Calculated properties

formula, space group, functional, static dielectric constant
BaO₃Sn₂, Cmcm, r2SCAN meta-GGA, 13.3